LDA run on TiNb4 [Fmmm] finished: volume of the conventional unit cell = 336.6 Å³, number of formula units Z = 4, volume per atom = 16.83 Å³
PBE+D3 run on KO4I [F-43m] finished: unit-cell volume (Z = 4) = 558.9 Å³